{"compound": "Cd3Hg3S5Te", "space_group": "P3m1", "system": "Al_Hg defect (site 3 of 3), 1 in 9", "method": "PBEsol+D3(BJ)", "remark": "doubtful", "M_tot per cell [μ_B]": 0.000, "largest atomic spin magnetic moment [μ_B]": 0.000}
{"compound": "BaLaNO", "space_group": "Pca21", "system": "neutral La vacancy, 32-atom cell", "method": "PBEsol", "M_tot per cell [μ_B]": 3, "largest atomic spin magnetic moment [μ_B]": 0.418}
{"compound": "Sr3Sn2O7", "space_group": "Cmcm", "system": "K substituting for Sr (5-fold site), 1 in 12", "method": "r2SCAN", "M_tot per cell [μ_B]": 1, "largest atomic spin magnetic moment [μ_B]": 0.103}
{"compound": "MgCdSSe", "space_group": "P3m1", "system": "As substituting for S (site 3 of 3), 1 in 9", "method": "optB88-vdW", "M_tot per cell [μ_B]": 1, "largest atomic spin magnetic moment [μ_B]": 0.537}
{"compound": "zincblende BeSe", "space_group": "F-43m", "system": "C_Se defect, 1 in 27", "method": "r2SCAN", "remark": "doubtful: the moment doesn't fit the electron count, so bands are partly filled on this k-mesh", "M_tot per cell [μ_B]": 1.185, "largest atomic spin magnetic moment [μ_B]": 0.319}
{"compound": "rubidium indium bismuth hydride (RbInBiH)", "space_group": "R3m", "system": "Te_Bi defect, 1 in 8", "method": "PBEsol", "remark": "doubtful: the moment doesn't fit the electron count, so bands are partly filled on this k-mesh", "M_tot per cell [μ_B]": 0.554, "largest atomic spin magnetic moment [μ_B]": 0.046}
{"compound": "KICl2", "space_group": "R-3m", "system": "Se_I defect, 1 in 7", "method": "PBEsol", "M_tot per cell [μ_B]": 1, "largest atomic spin magnetic moment [μ_B]": 0.505}
{"compound": "magnesium cobalt tungsten oxide (Mg2CoWO6)", "space_group": "R3", "system": "Vac_W⁰ defect, 40-atom cell", "method": "r2SCAN", "M_tot per cell [μ_B]": 12, "largest atomic spin magnetic moment [μ_B]": 2.594}
{"compound": "Hg3ZnSeTe3", "space_group": "R3m", "system": "Bi_Te defect (next to 4 Hg), 1 in 12", "method": "PBEsol+D3(BJ)", "remark": "doubtful: the moment doesn't fit the electron count, so bands are partly filled on this k-mesh", "M_tot per cell [μ_B]": 0.630, "largest atomic spin magnetic moment [μ_B]": 0.199}
{"compound": "zinc chromium aluminum selenide (Zn2Cr3AlSe8)", "space_group": "R-3m", "system": "Cu_i⁰ defect, 28-atom cell", "method": "PBEsol", "remark": "doubtful: the moment doesn't fit the electron count, so bands are partly filled on this k-mesh", "M_tot per cell [μ_B]": 17.76, "largest atomic spin magnetic moment [μ_B]": 2.834}
{"compound": "wurtzite MgTe", "system": "Ru_Mg defect, 1 in 18", "method": "AM05", "M_tot per cell [μ_B]": 1.998, "largest atomic spin magnetic moment [μ_B]": 1.327}
{"compound": "CrPd14Ga intermetallic", "space_group": "P4/mmm", "system": "Vac_Pd⁰ defect (site 1 of 5), 32-atom cell", "method": "r2SCAN", "remark": "doubtful", "M_tot per cell [μ_B]": 3.409}